Simulation summary

BaRu₂BP (I4mm) by PBEsol => resistivity times mean free path, ρλ (in the basal plane) 28.70 10⁻¹⁶ Ω m², resistivity times mean free path, ρλ (along c) 54.74 10⁻¹⁶ Ω m², Poisson's ratio (Hill average) 0.266, longitudinal speed of sound in a polycrystal 4.875 km/s, transverse speed of sound in a polycrystal 2.752 km/s, elastic Debye temperature 346.3 K
V₂CGe (R3m) by SG4 => resistivity times mean free path, ρλ (in the basal plane) 9.697 10⁻¹⁶ Ω m², resistivity times mean free path, ρλ (along c) 13.86 10⁻¹⁶ Ω m², energy relative to the P63/mmc structure 25.84 meV/atom
Pt₂PdCu₃ (P4/mmm) by PBEsol => resistivity times mean free path, ρλ (in the basal plane) 6.680 10⁻¹⁶ Ω m², resistivity times mean free path, ρλ (along c) 10.60 10⁻¹⁶ Ω m², Poisson's ratio (Hill average) 0.367, longitudinal speed of sound in a polycrystal 4.513 km/s, transverse speed of sound in a polycrystal 2.066 km/s, elastic Debye temperature 293.5 K
AuRhIn₂ (P4/mmm) by r²SCAN => resistivity times mean free path, ρλ (in the basal plane) 9.810 10⁻¹⁶ Ω m², resistivity times mean free path, ρλ (along c) 11.90 10⁻¹⁶ Ω m²
AgSc4Zr (P4/mmm) by PBEsol => resistivity times mean free path, ρλ (in the basal plane) 12.31 10⁻¹⁶ Ω m², resistivity times mean free path, ρλ (along c) 20.49 10⁻¹⁶ Ω m², Poisson's ratio (Hill average) 0.295, longitudinal speed of sound in a polycrystal 4.823 km/s, transverse speed of sound in a polycrystal 2.599 km/s, elastic Debye temperature 308.2 K